First-principles data

CaClMgP (#186) | HSE06 | computed band-gap energy 3.0 eV
CdMg2Te3 (#9) | r2SCAN and r2SCAN+rVV10 (remark: signs depend on the cell's orientation) | electro-optic tensor element r51 -1.69 pm/V | electro-optic tensor element r13 -1.59 pm/V | electro-optic tensor element r31 -0.09 pm/V | electro-optic tensor element r53 0.04 pm/V
Au3Mn2Nb3Ti3Zr (#35) | PET-OMat-S (machine-learned potential) | formation energy from the elements -0.2 eV atom⁻¹
Sr4GaTaO8 (Cmmm) | r²SCAN | Pugh's ratio B/G 1.84 | longitudinal sound velocity vL 6.09 km/s | S-wave velocity VS 3.42 km/s | average speed of sound 3.80 km/s | θD 470 K | κL,min 1.2 W m-1 K-1